Computed values

Dy2PtAu3In2 (space group Pn-3m) / DFT (PBE) / cell volume (16 atoms) 335.8 Å³
elemental tantalum (space group Im-3m) / MS2 / conventional cell volume (2 atoms) 35.14 Å³
LuAgSe2 (space group P212121) / r2SCAN+rVV10 / unit cell volume 375.2 Å³ / number of formula units Z 4 / volume per atom 23.45 Å³
LaCu2Al3 (space group P6/mmm) / rMS-RPBEl / unit cell volume 106.6 Å³ / number of formula units Z 1
AgS2 (space group Fmmm) / rVV10 / volume of the conventional unit cell 515.4 Å³ / number of formula units Z 8
strontium titanium trioxide (space group P21/m) / SevenNet-l3i5 (machine-learned potential) / unit cell volume (10 atoms) 166.9 Å³
monoclinic yttrium nickelate perovskite / r2SCAN+U / unit cell volume 212.0 Å³ / number of atoms in the cell 20
CaSe2 (space group C2/c) / OFR2 / cell volume 300.0 Å³ / number of formula units Z 4 / volume per atom 25.00 Å³
fluorite calcium difluoride / r2SCAN+rVV10 / unit cell volume 159.5 Å³ / number of formula units Z 4 / volume per atom 13.29 Å³
LiCu2N2 (space group I4/mmm) / PET-OMat-S (machine-learned potential) / unit cell volume 96.24 Å³ / number of atoms in the cell 10
W2VSi2C5 (space group P3m1) / r2SCAN+SOC / unit-cell volume (10 atoms) 115.4 Å³
Cs2Co2O5 (space group P63) / r2SCAN+U / unit-cell volume 392.2 Å³ / number of formula units Z 2 / volume per atom 21.79 Å³